Simulation summary

Crystal; Functional; Remark; Result
α-Al(100)/stannite-type Cu₂CdSnTe₄(001); r2SCAN+rVV10; this method failed a lab check: work of separation; work of separation (WoS) 0.90 J m⁻²
P-3m1 Ge2Sb2Te5(0001) on F-43m GaSb(111)A; r2SCAN+rVV10; -; "work of separation (WoS) 0.47 J m⁻²; shortest distance across the interface 2.87 Å; interface dipole potential step ΔV 0.21 eV"
tetragonal NbAs(103)/cubic GaP(110), fit 2; r2SCAN+rVV10; this method failed a lab check: work of separation; work of separation (WoS) 1.02 J m⁻²
cubic SrTl(100)/cubic TaN(100), fit 2; r2SCAN+rVV10; -; "work of separation (WoS) 1.27 J m⁻²; shortest distance across the interface 2.51 Å; Φ(SrTl) − Φ(TaN) 0.803 eV"
MAX-phase V₂GaC(0001)/cubic BeSe(110); r2SCAN+rVV10; this method failed a lab check: work of separation; work of separation (WoS) 2.06 J m⁻²
rutile-type RuO₂(100)/tetragonal RbAgO(101); r2SCAN+rVV10; this method failed a lab check: work of separation; work of separation (WoS) 0.404 J m⁻²
cubic TaC(100)/hexagonal Ti₂AlC(0001); r2SCAN+rVV10; -; "work of separation (WoS) 3.96 J m⁻²; shortest distance across the interface 2.22 Å; Φ(TaC) − Φ(Ti₂AlC) -1.18 eV"
F-43m CdTe(100) on P4/nmm CaHI(001); r2SCAN+rVV10; -; "work of separation (WoS) 0.190 J m⁻²; shortest distance across the interface 3.41 Å; interface dipole potential step ΔV 0.262 eV"
Fm-3m LiF(100) on I4/mcm KN3(112); r2SCAN+rVV10; -; "work of separation (WoS) 0.348 J m⁻²; shortest distance across the interface 2.14 Å; interface dipole potential step ΔV 0.180 eV"
cubic LaSn₃(110)/α-W(110); r2SCAN+rVV10; -; "work of separation (WoS) 2.75 J m⁻²; shortest distance across the interface 2.70 Å; Φ(LaSn₃) − Φ(W) -0.638 eV"
Fm-3m TiN(100) on P42/mnm ZnF2(100); r2SCAN+rVV10; this method failed a lab check: work of separation; work of separation (WoS) 1.38 J m⁻²
F-43m ZnTe(110) on R-3m KLuS2(10-14); r2SCAN+rVV10; -; "work of separation (WoS) 0.39 J m⁻²; shortest distance across the interface 2.39 Å; interface dipole potential step ΔV 1.15 eV"
face-centered cubic Pt(111)/hexagonal MoTe₂(0001); r2SCAN+rVV10; this method failed a lab check: work of separation; work of separation (WoS) 1.30 J m⁻²
rhombohedral InF₃(011̄2)/cubic Cu₃TaSe₄(110); r2SCAN+rVV10; -; "work of separation (WoS) 0.47 J m⁻²; shortest distance across the interface 1.89 Å; interface dipole potential step ΔV 0.38 eV"
trigonal La₂O₂Se(0001)/tetragonal SnO₂(110); r2SCAN+rVV10; -; "work of separation (WoS) 1.47 J m⁻²; shortest distance across the interface 2.03 Å; interface dipole potential step ΔV -1.87 eV"
α-SeO₂(100)/orthorhombic BaBr₂(001); r2SCAN+rVV10; -; "work of separation (WoS) 0.69 J m⁻²; shortest distance across the interface 2.82 Å; interface dipole potential step ΔV 0.87 eV"